Simulation summary

Q: What does r²SCAN give for tetragonal Ga2RhRu (space group No. 123)?
A: The first-neighbor distance r(Rh–Ga) is 2.59 Å and the first-neighbor distance r(Ru–Ga) is 2.59 Å.

Q: What does r2SCAN+rVV10 give for HfC (100) on top of ZrC (100)?
A: The work of separation is 4.18 J m-2, the closest atomic contact across the interface is 2.32 Å and the contact potential difference (CPD) is 0.164 eV.

Task: estimate the r2SCAN-L result for FeB-type zirconium monosilicide.
Answer: electronic DOS in a window of about ±0.4 eV centered on the Fermi energy 0.300 states/eV per atom

Q: What does r2SCAN+rVV10 give for P42/nmc Zn3P2(101) on Pmc21 AlGaN2(010) [wurtzite (10-10)]?
A: The work of separation is 1.31 J m-2, the closest atomic contact across the interface is 2.01 Å and the interface dipole Δ is 0.08 eV.

Task: estimate the r²SCAN result for orthorhombic HfNbO4 (space group No. 65).
Answer: bulk modulus B 229 GPa

Task: estimate the r2SCAN+U result for monoclinic FeGe2O7Pr (space group No. 14).
Answer: EFG tensor eigenvalue Vzz for Fe 5.57 ×10²¹ V/m² and ηQ(Fe) 0.45

Task: estimate the r2SCAN with HSE06 band edges result for a hydrogen interstitial defect in chalcopyrite AsGa2P.
Answer: E_ZPL (electron capture, initial charge 0) 1.43 eV and lattice reorganization energy λ (e⁻ capture, initial q = 0) 1.54 eV

Q: What does r²SCAN give for monoclinic N2PS3Y6 (space group No. 12)?
A: The shear modulus is 74.9 GPa, the elastic modulus is 183 GPa, the Poisson's ratio is 0.22, the D_calc is 4.95 g/cm3, the bulk modulus is 109 GPa and the elastic anisotropy index Aᵁ is 0.34.